Within r2SCAN+rVV10, monoclinic TaTe2 [Cm, monoclinic] is found to have a unit cell volume (18 atoms) of 493.0 Å³.

orthorhombic Cs2MgSn3Se8 [P212121, orthorhombic] was studied in AM05, where its unit cell volume (56 atoms) equals 2047 Å³ and its volume per atom equals 36.55 Å³.

AlYAg2 [Fm-3m] was studied in OFR2, where its unit-cell volume equals 307.1 Å³ and its number of formula units Z equals 4.

orthorhombic GaIn5P3Sb3 [Pmm2, orthorhombic] was studied in TM, where its unit-cell volume (Z = 1) equals 344.1 Å³.